crystal	symmetry	theory	unit-cell volume (5 atoms) [Å³]
LaRu₃C	#221	r2SCAN	74.65